Computed values

[r2SCAN with spin–orbit coupling] Bi14O16(SeO4)5 (C2), electrons in the conduction band: Seebeck coefficient at 300 K and a carrier concentration of 1e+18 cm⁻³ = -509 μV/K, Seebeck coefficient at 300 K and a carrier concentration of 1e+19 cm⁻³ = -311 μV/K, Seebeck coefficient at 300 K and a carrier concentration of 1e+20 cm⁻³ = -123 μV/K, Seebeck coefficient at 300 K and a carrier concentration of 1e+21 cm⁻³ = -17 μV/K
[r2SCAN with spin–orbit coupling] ordered Ba0.5Sr0.5TiN2 (P4mm), holes (remark: The undoped crystal's own electrons and holes change the coefficient by 10 μV/K or more up to 10¹⁸ per cm³ at 900 K, and the second set's often at heavier doping and lower temperature too. Those values hang on the gap, and on giving electrons and holes the same relaxation time. r2SCAN usually makes a gap too narrow. HSE06 gives these bands a gap of 1.83 eV): Seebeck coefficient at 300 K and a carrier concentration of 1e+18 cm⁻³ = 666 μV/K, Seebeck coefficient at 300 K and a carrier concentration of 1e+19 cm⁻³ = 468 μV/K, Seebeck coefficient at 300 K and a carrier concentration of 1e+20 cm⁻³ = 278 μV/K, Seebeck coefficient at 300 K and a carrier concentration of 1e+21 cm⁻³ = 122 μV/K